DFT results

ZnMo8O10 [I4_1md]; r²SCAN+rVV10; unit cell volume (Z = 4) 855.8 Å³
AgTlMnTe2 [F222]; MACE-MPA-0 (machine-learned potential); volume of the unit cell 590.3 Å³; number of formula units Z 4
CaCl2 (calcium chloride) [Pnma]; r²SCAN+rVV10+SOC (remark: doubtful: it relaxed to a cell whose proportions differ from the given one's by over 8%); unit cell volume (12 atoms) 334.8 Å³
Mg4SeSTe2 [I-4]; HSE06; unit cell volume 458.1 Å³; number of formula units Z 2; volume per atom 28.63 Å³
VRuTe3 [R-3]; PBEsol; conventional cell volume (hexagonal axes) 671.2 Å³; number of atoms in the cell 30; volume per atom 22.37 Å³
YTiTaO6 (yttrium titanium tantalate) [P-31c]; SevenNet-l3i5 (machine-learned potential); volume of the unit cell 230.0 Å³; number of formula units Z 2
VBe15Si16As32 [I-4]; r²SCANh; unit cell volume (128 atoms) 2446 Å³
InAl4P5 [R3m]; r2SCAN; conventional cell volume (hexagonal axes) 645.7 Å³; number of atoms in the cell 30
Be4SiN4 [Pmma]; r2SCAN; unit cell volume (Z = 2) 132.3 Å³; volume per atom 7.350 Å³
In2Ga2PAs3 [Cmm2]; PBEsol; unit cell volume (16 atoms) 394.3 Å³; volume per atom 24.64 Å³
rock-salt aluminum arsenide [Fm-3m]; GFN1-xTB (tight binding); conventional cell volume (Z = 4) 132.5 Å³
perovskite europium manganite; vdW-DF-cx; unit-cell volume 218.8 Å³; number of formula units Z 4
Zn16OS15 [I-43m]; r2SCAN; cell volume 1215 Å³; number of formula units Z 2; volume per atom 18.98 Å³
Ba4IrSI2 [P2/m]; r²SCAN+rVV10; volume of the conventional unit cell (Z = 1) 300.9 Å³
PtPdSi2 [Pmc2_1]; PET-OMAD-S (machine-learned potential); cell volume V (Z = 2) 117.7 Å³
Ga5P2As3 [I-4m2]; LDA; unit cell volume 420.9 Å³; number of formula units Z 2
WCl4 (tungsten tetrachloride) [C2/m]; r²SCAN+D4; unit cell volume (Z = 4) 470.2 Å³
Ti2CN [P4/mmm]; LDA; volume of the unit cell (Z = 1) 37.36 Å³; volume per atom 9.340 Å³
Fr3CsBr4Cl4 [Amm2]; PBEsol; volume of the conventional unit cell (Z = 2) 993.4 Å³; volume per atom 41.39 Å³
YTlNi2F8 [I422]; PBE+U; unit cell volume (Z = 2) 363.6 Å³
WO3 (tungsten trioxide) [P-42_1m]; PET-OMat-S (machine-learned potential) (remark: doubtful); unit cell volume 229.7 Å³; number of formula units Z 4
MnGa2S2O2 [C2]; LDA (remark: not the ground state); cell volume V (Z = 2) 226.2 Å³; volume per atom 16.16 Å³
ZnTe [F-43m]; PBEsol; unit cell volume 223.7 Å³; number of atoms in the cell 8
beta-bismuth monoiodide; PBE+D3(BJ); unit cell volume 630.7 Å³; number of formula units Z 8